Calculations on Zr3Si2 (P4/mbm) with a learned potential, quasi-harmonic to first order, on a structure that the potential relaxed and DFT didn't yield an orientationally averaged coefficient of linear thermal expansion α at room temperature from a machine-learned interatomic potential of 7.1 ×10⁻⁶ K⁻¹, a linear thermal expansivity α averaged over 300–1000 K with a machine-learned force field of 7.7 ×10⁻⁶ K⁻¹, a MLIP-predicted mode-averaged Gruneisen parameter at room temperature of 1.47, a MLIP-predicted isochoric thermal pressure coefficient at room temperature of 2.96 MPa/K, a MLIP-predicted coefficient of thermal expansion α_a at room temperature of 6.4 ×10⁻⁶ K⁻¹ and an α_b (300 K, MLIP) of 6.4 ×10⁻⁶ K⁻¹.